{"compound": "BaZnSn", "space_group": "P63/mmc", "method": "DFT-r2SCAN", "cell volume V (6 atoms) [Å³]": 190.2}
{"compound": "alpha-PbO2-type GeO2", "space_group": "Pbcn", "method": "DFT-r2SCAN", "unit cell volume (Z = 4) [Å³]": 110.1}
{"compound": "monoclinic BiAl2Ni4Sb", "space_group": "Pm", "method": "PET-OMat-S (machine-learned potential)", "conventional cell volume (Z = 1) [Å³]": 122.6}
{"compound": "tetragonal Zr2As", "space_group": "P4/nmm", "method": "DFT-HSE06", "conventional cell volume [Å³]": 117.3, "number of formula units Z": 2, "volume per atom [Å³]": 19.55}
{"compound": "Y5As", "space_group": "R-3m", "method": "DFT-r2SCAN", "volume of the conventional unit cell (hexagonal axes) [Å³]": 576.5, "number of atoms in the cell": 18}
{"compound": "monoclinic GaIn4As4Sb", "space_group": "Cm", "method": "DFT-r2SCAN", "volume of the unit cell [Å³]": 569.7, "number of formula units Z": 2}
{"compound": "trigonal GeSi5", "space_group": "P3m1", "method": "DFT (LDA)", "volume of the conventional unit cell [Å³]": 120.8, "number of formula units Z": 1}
{"compound": "triclinic AuRh4Mn", "space_group": "P-1", "method": "DFT-r2SCAN", "cell volume V (6 atoms) [Å³]": 86.29}
{"compound": "triclinic Mn8VNb3", "space_group": "P1", "method": "DFT-r2SCAN", "unit cell volume (12 atoms) [Å³]": 173.8}
{"compound": "rhombohedral PtPd8Ba3", "space_group": "R-3m", "method": "DFT-r2SCAN", "unit-cell volume (hexagonal axes, 36 atoms) [Å³]": 732.6}
{"compound": "CuS8", "space_group": "P21212", "method": "DFT-PBE", "volume of the unit cell (18 atoms) [Å³]": 544.3, "volume per atom [Å³]": 30.24}
{"compound": "orthorhombic Nb2TaAsO10", "space_group": "Amm2", "method": "PET-OMat-S+D3(BJ) (machine-learned potential)", "cell volume V [Å³]": 454.4, "number of formula units Z": 2}
{"compound": "cubic Sr2NF", "space_group": "Fd-3m", "method": "SevenNet-l3i5+D3(BJ) (machine-learned potential)", "volume of the conventional unit cell (Z = 16) [Å³]": 1195, "volume per atom [Å³]": 18.68}
{"compound": "α-YSF", "space_group": "P4/nmm", "method": "DFT-r2SCAN", "volume of the unit cell (Z = 2) [Å³]": 97.32}
{"compound": "rhombohedral ordered Hg0.8Zn0.2Se", "space_group": "R3m", "method": "LAK", "unit cell volume (hexagonal axes) [Å³]": 895.9, "number of atoms in the cell": 30}
{"compound": "Zn6SSe2Te3", "space_group": "P3m1", "method": "DFT-PBEsol", "volume of the conventional unit cell [Å³]": 293.9, "number of atoms in the cell": 12}
{"compound": "rhombohedral SnAg3Te3", "space_group": "R-3", "method": "r2SCAN+rVV10", "conventional cell volume (hexagonal axes) [Å³]": 1130, "number of formula units Z": 6, "volume per atom [Å³]": 26.91}
{"compound": "chalcopyrite GaLiTe2", "method": "optB86b-vdW", "unit-cell volume [Å³]": 479.2, "number of formula units Z": 4}
{"compound": "tetragonal InRh2Pu2", "space_group": "P4/mbm", "method": "DFT-PBEsol", "cell volume V (10 atoms) [Å³]": 201.7}
{"compound": "tetragonal AlYCaO4", "space_group": "I4mm", "method": "r2SCAN+rVV10", "cell volume V [Å³]": 155.1, "number of formula units Z": 2, "volume per atom [Å³]": 11.08}
{"compound": "monoclinic Ga2Ag3Sr", "space_group": "C2/m", "method": "DFT-PBEsol", "unit-cell volume [Å³]": 496.9, "number of atoms in the cell": 24}
{"compound": "příbramite (CuSbSe2)", "method": "HSE06+D3", "conventional cell volume (16 atoms) [Å³]": 359.2}
{"compound": "orthorhombic RbKAsOF5", "space_group": "Imm2", "method": "DFT-r2SCAN", "unit cell volume [Å³]": 296.5, "number of formula units Z": 2, "volume per atom [Å³]": 16.47}
{"compound": "hexagonal SnTi2", "space_group": "P63/mmc", "method": "DFT-r2SCAN", "volume of the conventional unit cell [Å³]": 109.2, "number of atoms in the cell": 6}
{"compound": "chalcopyrite AgTlSe2", "space_group": "I-42d", "method": "r2SCAN+rVV10", "volume of the unit cell [Å³]": 459.2, "number of atoms in the cell": 16}
{"compound": "orthorhombic RuIrScAs2", "space_group": "F222", "method": "DFT-PBEsol", "unit cell volume (20 atoms) [Å³]": 331.4, "volume per atom [Å³]": 16.57}
{"compound": "orthorhombic Al5Cr2V2", "space_group": "Immm", "method": "rVV10", "volume of the unit cell (18 atoms) [Å³]": 253.8}
{"compound": "tetragonal AlLaGe", "space_group": "I41md", "method": "PET-OMat-S (machine-learned potential)", "cell volume [Å³]": 284.0, "number of atoms in the cell": 12}
{"compound": "monoclinic Ta3ZrC4", "space_group": "C2/m", "method": "DFT-r2SCAN", "unit cell volume (16 atoms) [Å³]": 184.9}
{"compound": "cubic Mo2NbTi", "space_group": "Fm-3m", "method": "PET-MAD-S 1.6 (machine-learned potential)", "cell volume V [Å³]": 264.0, "number of atoms in the cell": 16}
{"compound": "trigonal SnPbCO", "space_group": "P3m1", "method": "rev-vdW-DF2", "unit-cell volume [Å³]": 76.90, "number of atoms in the cell": 4}
{"compound": "orthorhombic InCd2LiTe2Se2", "space_group": "Fmm2", "method": "PET-MAD-S 1.6+D3(BJ) (machine-learned potential)", "volume of the unit cell (32 atoms) [Å³]": 960.2}